DFT results

We ran r2SCAN on Sc₄Ru₃Ge [R3̄m, No. 166] (remark: metallic, and in good metals electrons carry most of the heat) and found that its B/G is 2.56, its vl is 5.54 km s⁻¹, its transverse sound velocity is 2.81 km s⁻¹, its vm is 3.15 km s⁻¹, its Debye temperature TD is 367 K and its minimum phonon thermal conductivity is 0.95 W m⁻¹ K⁻¹.
When ZrTe2 [R-3m] is calculated with r2SCAN+rVV10 (remark: metallic, and in good metals electrons carry most of the heat), the B/G is 1.97, the vl is 2.66 km s⁻¹, the transverse sound velocity is 1.46 km s⁻¹, the vm is 1.63 km s⁻¹, the Debye temperature TD is 153 K and the minimum phonon thermal conductivity is 0.31 W m⁻¹ K⁻¹.
When arsenic trifluoride [Pna2₁, No. 33] is calculated with r2SCAN+rVV10, the B/G is 2.26, the vl is 2.61 km s⁻¹, the transverse sound velocity is 1.37 km s⁻¹, the vm is 1.54 km s⁻¹, the Debye temperature TD is 186 K and the minimum phonon thermal conductivity is 0.49 W m⁻¹ K⁻¹.
We ran r2SCAN+rVV10 on Cu(NH₃)₅F₂·NH₃ [P2₁, No. 4] and found that its B/G is 3.05, its vl is 4.57 km s⁻¹, its transverse sound velocity is 2.18 km s⁻¹, its vm is 2.45 km s⁻¹, its Debye temperature TD is 376 K and its minimum phonon thermal conductivity is 1.3 W m⁻¹ K⁻¹.
We ran r2SCAN on AgScV₂O₇ [C2, No. 5] and found that its B/G is 2.73, its vl is 5.92 km s⁻¹, its transverse sound velocity is 2.94 km s⁻¹, its vm is 3.30 km s⁻¹, its Debye temperature TD is 410 K and its minimum phonon thermal conductivity is 1.1 W m⁻¹ K⁻¹.
We ran r2SCAN on calcium indate [Pnma, No. 62] and found that its B/G is 2.13, its vl is 6.22 km s⁻¹, its transverse sound velocity is 3.35 km s⁻¹, its vm is 3.74 km s⁻¹, its Debye temperature TD is 478 K and its minimum phonon thermal conductivity is 1.3 W m⁻¹ K⁻¹.
When ordered Ti₂In₀.₅Ga₀.₅N [P6̄m2, No. 187] is calculated with r2SCAN (remark: metallic, and in good metals electrons carry most of the heat), the B/G is 1.48, the vl is 7.08 km s⁻¹, the transverse sound velocity is 4.22 km s⁻¹, the vm is 4.67 km s⁻¹, the Debye temperature TD is 583 K and the minimum phonon thermal conductivity is 1.5 W m⁻¹ K⁻¹.
We ran r2SCAN+U on Y2FeIrO7 [Imma] and found that its B/G is 2.18, its vl is 6.71 km s⁻¹, its transverse sound velocity is 3.58 km s⁻¹, its vm is 4.00 km s⁻¹, its Debye temperature TD is 522 K and its minimum phonon thermal conductivity is 1.5 W m⁻¹ K⁻¹.
We ran r2SCAN+rVV10 on Cu2SbTe2 [P63/mmc] (remark: metallic, and in good metals electrons carry most of the heat) and found that its B/G is 2.68, its vl is 3.08 km s⁻¹, its transverse sound velocity is 1.54 km s⁻¹, its vm is 1.72 km s⁻¹, its Debye temperature TD is 182 K and its minimum phonon thermal conductivity is 0.43 W m⁻¹ K⁻¹.
We ran r2SCAN+rVV10 on Ba₂IrGa [R3m, No. 160] (remark: metallic, and in good metals electrons carry most of the heat) and found that its B/G is 4.80, its vl is 2.08 km s⁻¹, its transverse sound velocity is 0.84 km s⁻¹, its vm is 0.95 km s⁻¹, its Debye temperature TD is 86 K and its minimum phonon thermal conductivity is 0.19 W m⁻¹ K⁻¹.
When ordered Zr₀.₅Ti₀.₅Sb₀.₅As₀.₅ [P6₃mc, No. 186] is calculated with r2SCAN (remark: metallic, and in good metals electrons carry most of the heat), the B/G is 1.71, the vl is 5.46 km s⁻¹, the transverse sound velocity is 3.13 km s⁻¹, the vm is 3.48 km s⁻¹, the Debye temperature TD is 377 K and the minimum phonon thermal conductivity is 0.86 W m⁻¹ K⁻¹.
When Li2O2 [P-6m2] is calculated with r2SCAN, the B/G is 2.07, the vl is 7.53 km s⁻¹, the transverse sound velocity is 4.08 km s⁻¹, the vm is 4.56 km s⁻¹, the Debye temperature TD is 674 K and the minimum phonon thermal conductivity is 2.2 W m⁻¹ K⁻¹.
We ran r2SCAN on Dy8CoGa3 [P63mc] and found that its B/G is 1.87, its vl is 3.37 km s⁻¹, its transverse sound velocity is 1.89 km s⁻¹, its vm is 2.10 km s⁻¹, its Debye temperature TD is 215 K and its minimum phonon thermal conductivity is 0.47 W m⁻¹ K⁻¹.
When MgPtAuZn [I4̄m2, No. 119] is calculated with r2SCAN (remark: metallic, and in good metals electrons carry most of the heat), the B/G is 4.26, the vl is 3.70 km s⁻¹, the transverse sound velocity is 1.56 km s⁻¹, the vm is 1.77 km s⁻¹, the Debye temperature TD is 211 K and the minimum phonon thermal conductivity is 0.61 W m⁻¹ K⁻¹.
We ran r2SCAN on CaZr(SO4)3 [R3c] and found that its B/G is 3.83, its vl is 6.19 km s⁻¹, its transverse sound velocity is 2.72 km s⁻¹, its vm is 3.07 km s⁻¹, its Debye temperature TD is 361 K and its minimum phonon thermal conductivity is 1.0 W m⁻¹ K⁻¹.
We ran r2SCAN on FeRh₄Zn₃ [Pmmm, No. 47] (remark: metallic, and in good metals electrons carry most of the heat) and found that its B/G is 2.33, its vl is 5.50 km s⁻¹, its transverse sound velocity is 2.87 km s⁻¹, its vm is 3.22 km s⁻¹, its Debye temperature TD is 404 K and its minimum phonon thermal conductivity is 1.1 W m⁻¹ K⁻¹.
We ran r2SCAN on MnSc₂Se₄ [C2/m, No. 12] and found that its B/G is 1.78, its vl is 4.55 km s⁻¹, its transverse sound velocity is 2.58 km s⁻¹, its vm is 2.87 km s⁻¹, its Debye temperature TD is 300 K and its minimum phonon thermal conductivity is 0.67 W m⁻¹ K⁻¹.
When ZnCrRhO₄ [Imma, No. 74] is calculated with r2SCAN+U, the B/G is 2.98, the vl is 6.77 km s⁻¹, the transverse sound velocity is 3.26 km s⁻¹, the vm is 3.66 km s⁻¹, the Debye temperature TD is 496 K and the minimum phonon thermal conductivity is 1.5 W m⁻¹ K⁻¹.
When C₁₀H₉NO₄ [P1̄, No. 2] is calculated with r2SCAN+rVV10, the B/G is 2.51, the vl is 3.98 km s⁻¹, the transverse sound velocity is 2.03 km s⁻¹, the vm is 2.27 km s⁻¹, the Debye temperature TD is 324 K and the minimum phonon thermal conductivity is 1.0 W m⁻¹ K⁻¹.
When Pd₃Bi₄ [C2/m, No. 12] is calculated with r2SCAN (remark: metallic, and in good metals electrons carry most of the heat), the B/G is 3.86, the vl is 3.14 km s⁻¹, the transverse sound velocity is 1.38 km s⁻¹, the vm is 1.55 km s⁻¹, the Debye temperature TD is 161 K and the minimum phonon thermal conductivity is 0.40 W m⁻¹ K⁻¹.
When La₃Rh₂Ge₄ [C2/m, No. 12] is calculated with r2SCAN (remark: metallic, and in good metals electrons carry most of the heat), the B/G is 2.01, the vl is 4.44 km s⁻¹, the transverse sound velocity is 2.43 km s⁻¹, the vm is 2.71 km s⁻¹, the Debye temperature TD is 286 K and the minimum phonon thermal conductivity is 0.65 W m⁻¹ K⁻¹.
We ran r2SCAN on Mo₂RuB₂ [Pnnm, No. 58] (remark: metallic, and in good metals electrons carry most of the heat) and found that its B/G is 1.92, its vl is 7.54 km s⁻¹, its transverse sound velocity is 4.18 km s⁻¹, its vm is 4.66 km s⁻¹, its Debye temperature TD is 624 K and its minimum phonon thermal conductivity is 1.8 W m⁻¹ K⁻¹.
We ran r2SCAN on VPd₂Cu [I4/mmm, No. 139] (remark: metallic, and in good metals electrons carry most of the heat) and found that its B/G is 2.20, its vl is 5.31 km s⁻¹, its transverse sound velocity is 2.82 km s⁻¹, its vm is 3.16 km s⁻¹, its Debye temperature TD is 392 K and its minimum phonon thermal conductivity is 1.1 W m⁻¹ K⁻¹.
We ran r2SCAN on BaAg₂O₂ [I4₁/amd, No. 141] and found that its B/G is 3.14, its vl is 3.71 km s⁻¹, its transverse sound velocity is 1.75 km s⁻¹, its vm is 1.97 km s⁻¹, its Debye temperature TD is 222 K and its minimum phonon thermal conductivity is 0.57 W m⁻¹ K⁻¹.